Simulation summary

Cs3K(SeO3)2 (P-3m1); r²SCAN shifted to the HSE06 gap; direct absorption onset at α = 1 μm⁻¹: 5.58 eV; computed absorption onset relative to the band gap: 0.05 eV; direct absorption onset at α = 10 μm⁻¹: 5.68 eV; 589 nm absorption coefficient due to k-conserving transitions: 0.00 per μm; ideal PCE at 0.5 μm absorber thickness (direct transitions only): 0.0 %
K2Zr(IO3)6 (R-3, No. 148); r²SCAN shifted to the HSE06 gap; direct absorption onset at α = 1 μm⁻¹: 4.97 eV; computed absorption onset relative to the band gap: 0.23 eV; direct absorption onset at α = 10 μm⁻¹: 4.99 eV; 589 nm absorption coefficient due to k-conserving transitions: 0.00 per μm; ideal PCE at 0.5 μm absorber thickness (direct transitions only): 0.0 %
C12H10CoN6O6 (P2_1/c, No. 14); r²SCAN+rVV10 shifted to the HSE06 gap; direct absorption onset at α = 1 μm⁻¹: 4.31 eV; computed absorption onset relative to the band gap: 0.51 eV; direct absorption onset at α = 10 μm⁻¹: 4.73 eV; 589 nm absorption coefficient due to k-conserving transitions: 0.00 per μm; ideal PCE at 0.5 μm absorber thickness (direct transitions only): 0.0 %
Na3PbIn3O8 (R-3m); r²SCAN shifted to the HSE06 gap; direct absorption onset at α = 1 μm⁻¹: 3.61 eV; computed absorption onset relative to the band gap: 0.58 eV; direct absorption onset at α = 10 μm⁻¹: 4.10 eV; 589 nm absorption coefficient due to k-conserving transitions: 0.00 per μm; ideal PCE at 0.5 μm absorber thickness (direct transitions only): 1.0 %
RbZnScBr6 (P312); r²SCAN+rVV10 shifted to the HSE06 gap; direct absorption onset at α = 1 μm⁻¹: 4.29 eV; computed absorption onset relative to the band gap: 0.01 eV; direct absorption onset at α = 10 μm⁻¹: 4.54 eV; 589 nm absorption coefficient due to k-conserving transitions: 0.00 per μm; ideal PCE at 0.5 μm absorber thickness (direct transitions only): 0.0 %
KZrF5·H2O (P21/c); r²SCAN shifted to the HSE06 gap; direct absorption onset at α = 1 μm⁻¹: 8.30 eV; computed absorption onset relative to the band gap: 0.03 eV; direct absorption onset at α = 10 μm⁻¹: 8.99 eV; 589 nm absorption coefficient due to k-conserving transitions: 0.00 per μm; ideal PCE at 0.5 μm absorber thickness (direct transitions only): 0.0 %
Sr4Ca3MnO8 (R-3m, No. 166); r²SCAN+U shifted to the HSE06 gap; direct absorption onset at α = 1 μm⁻¹: 4.98 eV; computed absorption onset relative to the band gap: 0.92 eV; direct absorption onset at α = 10 μm⁻¹: 5.35 eV; 589 nm absorption coefficient due to k-conserving transitions: 0.00 per μm; ideal PCE at 0.5 μm absorber thickness (direct transitions only): 0.0 %
NaSCN·2H2O (P-1, No. 2); r²SCAN+rVV10 shifted to the HSE06 gap; direct absorption onset at α = 1 μm⁻¹: 5.81 eV; computed absorption onset relative to the band gap: 0.17 eV; direct absorption onset at α = 10 μm⁻¹: 5.94 eV; 589 nm absorption coefficient due to k-conserving transitions: 0.00 per μm; ideal PCE at 0.5 μm absorber thickness (direct transitions only): 0.0 %
Li4(OH)3Cl (P21/m); r²SCAN shifted to the HSE06 gap; direct absorption onset at α = 1 μm⁻¹: 6.59 eV; computed absorption onset relative to the band gap: 0.08 eV; direct absorption onset at α = 10 μm⁻¹: 7.68 eV; 589 nm absorption coefficient due to k-conserving transitions: 0.00 per μm; ideal PCE at 0.5 μm absorber thickness (direct transitions only): 0.0 %
KSrBP2O8 (Cc, No. 9); r²SCAN shifted to the HSE06 gap; direct absorption onset at α = 1 μm⁻¹: 7.98 eV; computed absorption onset relative to the band gap: 0.73 eV; direct absorption onset at α = 10 μm⁻¹: 8.97 eV; 589 nm absorption coefficient due to k-conserving transitions: 0.00 per μm; ideal PCE at 0.5 μm absorber thickness (direct transitions only): 0.0 %
RbMnSbCl6 (P312); r²SCAN+U+rVV10 shifted to the HSE06 gap; direct absorption onset at α = 1 μm⁻¹: 4.34 eV; computed absorption onset relative to the band gap: 0.01 eV; direct absorption onset at α = 10 μm⁻¹: 4.41 eV; 589 nm absorption coefficient due to k-conserving transitions: 0.00 per μm; ideal PCE at 0.5 μm absorber thickness (direct transitions only): 0.0 %
CsMgCrCl6 (P312, No. 149); r²SCAN+U+rVV10 shifted to the HSE06 gap; direct absorption onset at α = 1 μm⁻¹: 4.21 eV; computed absorption onset relative to the band gap: 0.03 eV; direct absorption onset at α = 10 μm⁻¹: 4.34 eV; 589 nm absorption coefficient due to k-conserving transitions: 0.00 per μm; ideal PCE at 0.5 μm absorber thickness (direct transitions only): 0.0 %
Sr7Ag2Al6F34 (C2/m, No. 12); r²SCAN shifted to the HSE06 gap; direct absorption onset at α = 1 μm⁻¹: 7.47 eV; computed absorption onset relative to the band gap: 2.15 eV; direct absorption onset at α = 10 μm⁻¹: 8.74 eV; 589 nm absorption coefficient due to k-conserving transitions: 0.00 per μm; ideal PCE at 0.5 μm absorber thickness (direct transitions only): 0.0 %
BiAlO3 (P4mm, No. 99); r²SCAN shifted to the HSE06 gap; direct absorption onset at α = 1 μm⁻¹: 3.57 eV; computed absorption onset relative to the band gap: 0.62 eV; direct absorption onset at α = 10 μm⁻¹: 4.68 eV; 589 nm absorption coefficient due to k-conserving transitions: 0.00 per μm; ideal PCE at 0.5 μm absorber thickness (direct transitions only): 0.8 %
NaPtIO6 (P-31c, No. 163); r²SCAN shifted to the HSE06 gap; direct absorption onset at α = 1 μm⁻¹: 4.04 eV; computed absorption onset relative to the band gap: 0.18 eV; direct absorption onset at α = 10 μm⁻¹: 4.33 eV; 589 nm absorption coefficient due to k-conserving transitions: 0.00 per μm; ideal PCE at 0.5 μm absorber thickness (direct transitions only): 0.0 %
AgSnO(PO4) (C2/c); r²SCAN shifted to the HSE06 gap; direct absorption onset at α = 1 μm⁻¹: 4.13 eV; computed absorption onset relative to the band gap: 0.93 eV; direct absorption onset at α = 10 μm⁻¹: 6.27 eV; 589 nm absorption coefficient due to k-conserving transitions: 0.00 per μm; ideal PCE at 0.5 μm absorber thickness (direct transitions only): 0.5 %
Ba7Ti2Ta4O21 (R-3m); r²SCAN shifted to the HSE06 gap; direct absorption onset at α = 1 μm⁻¹: 4.73 eV; computed absorption onset relative to the band gap: 0.44 eV; direct absorption onset at α = 10 μm⁻¹: 5.04 eV; 589 nm absorption coefficient due to k-conserving transitions: 0.00 per μm; ideal PCE at 0.5 μm absorber thickness (direct transitions only): 0.0 %
strontium nickel molybdate (P2_1/c, No. 14); r²SCAN+U shifted to the HSE06 gap; direct absorption onset at α = 1 μm⁻¹: 3.67 eV; computed absorption onset relative to the band gap: 0.15 eV; direct absorption onset at α = 10 μm⁻¹: 3.81 eV; 589 nm absorption coefficient due to k-conserving transitions: 0.00 per μm; ideal PCE at 0.5 μm absorber thickness (direct transitions only): 0.7 %
Na2Mn2Se3 (C2/c, No. 15); r²SCAN shifted to the HSE06 gap; direct absorption onset at α = 1 μm⁻¹: 3.09 eV; computed absorption onset relative to the band gap: 0.10 eV; direct absorption onset at α = 10 μm⁻¹: 3.42 eV; 589 nm absorption coefficient due to k-conserving transitions: 0.00 per μm; ideal PCE at 0.5 μm absorber thickness (direct transitions only): 3.5 %
Cs2K4Zn2O5 (C2/m, No. 12); r²SCAN shifted to the HSE06 gap; direct absorption onset at α = 1 μm⁻¹: 3.21 eV; computed absorption onset relative to the band gap: 0.06 eV; direct absorption onset at α = 10 μm⁻¹: 4.77 eV; 589 nm absorption coefficient due to k-conserving transitions: 0.00 per μm; ideal PCE at 0.5 μm absorber thickness (direct transitions only): 2.6 %
Rb2TaOCl5 (I4mm, No. 107); r²SCAN+rVV10 shifted to the HSE06 gap; direct absorption onset at α = 1 μm⁻¹: 4.35 eV; computed absorption onset relative to the band gap: 0.44 eV; direct absorption onset at α = 10 μm⁻¹: 4.78 eV; 589 nm absorption coefficient due to k-conserving transitions: 0.00 per μm; ideal PCE at 0.5 μm absorber thickness (direct transitions only): 0.0 %
Li5NBr2 (Immm, No. 71); r²SCAN shifted to the HSE06 gap; direct absorption onset at α = 1 μm⁻¹: 3.62 eV; computed absorption onset relative to the band gap: 0.29 eV; direct absorption onset at α = 10 μm⁻¹: 4.15 eV; 589 nm absorption coefficient due to k-conserving transitions: 0.00 per μm; ideal PCE at 0.5 μm absorber thickness (direct transitions only): 0.9 %
LiTlSrBr4 (P2_1/m, No. 11); r²SCAN shifted to the HSE06 gap+SOC; direct absorption onset at α = 1 μm⁻¹: 4.71 eV; computed absorption onset relative to the band gap: 0.25 eV; direct absorption onset at α = 10 μm⁻¹: 4.76 eV; 589 nm absorption coefficient due to k-conserving transitions: 0.00 per μm; ideal PCE at 0.5 μm absorber thickness (direct transitions only): 0.0 %
Rb2LiNd(BO3)2 (Pbcm, No. 57); r²SCAN shifted to the HSE06 gap (remark: 4f levels left out); direct absorption onset at α = 1 μm⁻¹: 6.65 eV; computed absorption onset relative to the band gap: 0.60 eV; direct absorption onset at α = 10 μm⁻¹: 7.53 eV; 589 nm absorption coefficient due to k-conserving transitions: 0.00 per μm; ideal PCE at 0.5 μm absorber thickness (direct transitions only): 0.0 %
C8H20Cl3NPd (C2/m, No. 12); r²SCAN+rVV10 shifted to the HSE06 gap; direct absorption onset at α = 1 μm⁻¹: 3.71 eV; computed absorption onset relative to the band gap: 0.36 eV; direct absorption onset at α = 10 μm⁻¹: 4.31 eV; 589 nm absorption coefficient due to k-conserving transitions: 0.00 per μm; ideal PCE at 0.5 μm absorber thickness (direct transitions only): 0.4 %
Co(VO)2(PO4)2·4H2O (P-1, No. 2); r²SCAN+U shifted to the HSE06 gap; direct absorption onset at α = 1 μm⁻¹: 4.98 eV; computed absorption onset relative to the band gap: 0.89 eV; direct absorption onset at α = 10 μm⁻¹: 5.72 eV; 589 nm absorption coefficient due to k-conserving transitions: 0.00 per μm; ideal PCE at 0.5 μm absorber thickness (direct transitions only): 0.0 %
silyl fluoride (P2_1/c, No. 14); r²SCAN+rVV10 shifted to the HSE06 gap; direct absorption onset at α = 1 μm⁻¹: 7.69 eV; computed absorption onset relative to the band gap: 0.46 eV; direct absorption onset at α = 10 μm⁻¹: 8.21 eV; 589 nm absorption coefficient due to k-conserving transitions: 0.00 per μm; ideal PCE at 0.5 μm absorber thickness (direct transitions only): 0.0 %
potassium hydroxide (P2_1/c, No. 14); r²SCAN shifted to the HSE06 gap; direct absorption onset at α = 1 μm⁻¹: 5.94 eV; computed absorption onset relative to the band gap: 0.34 eV; direct absorption onset at α = 10 μm⁻¹: 6.71 eV; 589 nm absorption coefficient due to k-conserving transitions: 0.00 per μm; ideal PCE at 0.5 μm absorber thickness (direct transitions only): 0.0 %
ordered Cs0.4Na0.2Li0.4I (C2/m, No. 12); r²SCAN shifted to the HSE06 gap+SOC; direct absorption onset at α = 1 μm⁻¹: 4.80 eV; computed absorption onset relative to the band gap: 0.09 eV; direct absorption onset at α = 10 μm⁻¹: 5.68 eV; 589 nm absorption coefficient due to k-conserving transitions: 0.00 per μm; ideal PCE at 0.5 μm absorber thickness (direct transitions only): 0.0 %
Cs4GaBr7 (C2, No. 5); r²SCAN+rVV10 shifted to the HSE06 gap; direct absorption onset at α = 1 μm⁻¹: 3.82 eV; computed absorption onset relative to the band gap: 0.10 eV; direct absorption onset at α = 10 μm⁻¹: 5.71 eV; 589 nm absorption coefficient due to k-conserving transitions: 0.00 per μm; ideal PCE at 0.5 μm absorber thickness (direct transitions only): 0.3 %
LiGaI3 (P2_1/m, No. 11); r²SCAN+rVV10 shifted to the HSE06 gap; direct absorption onset at α = 1 μm⁻¹: 3.31 eV; computed absorption onset relative to the band gap: 0.06 eV; direct absorption onset at α = 10 μm⁻¹: 3.47 eV; 589 nm absorption coefficient due to k-conserving transitions: 0.00 per μm; ideal PCE at 0.5 μm absorber thickness (direct transitions only): 2.1 %
K2NdP2S7 (P2_1/c, No. 14); r²SCAN+rVV10 shifted to the HSE06 gap (remark: 4f levels left out); direct absorption onset at α = 1 μm⁻¹: 3.66 eV; computed absorption onset relative to the band gap: 0.36 eV; direct absorption onset at α = 10 μm⁻¹: 4.16 eV; 589 nm absorption coefficient due to k-conserving transitions: 0.00 per μm; ideal PCE at 0.5 μm absorber thickness (direct transitions only): 1.1 %